Calculated properties

r2SCAN predicts that Na2CdTe2 (Ibam) has a cell volume V of 630.8 Å³, a number of atoms in the cell of 20 and a volume per atom of 31.54 Å³.
PET-OMAD-S (machine-learned potential) gives CaPd₂GaGe (P4/nmm, tetragonal) a cell volume V (10 atoms) of 183.5 Å³ and a volume per atom of 18.35 Å³.
PBEsol predicts that Ba₂NH (barium nitride hydride) (R3m, rhombohedral) has a cell volume V (hexagonal axes) of 273.2 Å³ and a number of atoms in the cell of 12.
r2SCAN gives GdCo2SiP (I4mm) a cell volume V of 143.2 Å³ and a number of atoms in the cell of 10.
r2SCAN+rVV10 predicts that PbI₂ (lead iodide) (P2₁/c, monoclinic) has a cell volume V (Z = 4) of 477.2 Å³ and a volume per atom of 39.77 Å³.
r2SCAN gives HgPbSe₂ (P4̄m2, tetragonal) a cell volume V (Z = 2) of 275.5 Å³.
HSE06 gives Hf₃TaCN₃ (Pmmm, orthorhombic) a cell volume V (Z = 1) of 91.89 Å³ and a volume per atom of 11.49 Å³.
r2SCAN predicts that MgCoGa₂ (C2/m, monoclinic) has a cell volume V (Z = 4) of 239.8 Å³.
r2SCAN+rVV10 predicts that CuBr₂Cl₅ (P2/c, monoclinic) has a cell volume V (16 atoms) of 410.9 Å³ and a volume per atom of 25.68 Å³.
PET-OMat-S (machine-learned potential) gives PtRh4Au4 (I4/mmm) a cell volume V (18 atoms) of 287.0 Å³.
r2SCAN predicts that Ba2IF3 (P-3m1) has a cell volume V (6 atoms) of 142.6 Å³.
PBEsol gives Nb3Ir (Pm-3n) a cell volume V (Z = 2) of 133.7 Å³.
r2SCAN predicts that Ge2As2S2Te3 (Cm) has a cell volume V (18 atoms) of 497.1 Å³.
PBE+D3(BJ) gives AlBAs₂ (R3m, rhombohedral) a cell volume V (hexagonal axes, Z = 3) of 217.9 Å³.
PET-MAD-S 1.6 (machine-learned potential) predicts that NaInBr₄ (R3̄m, rhombohedral) has a cell volume V (hexagonal axes, 18 atoms) of 519.6 Å³ and a volume per atom of 28.87 Å³.
r2SCAN predicts that FeNi₂Au (Pmc2₁, orthorhombic) has a cell volume V (32 atoms) of 405.8 Å³ and a volume per atom of 12.68 Å³.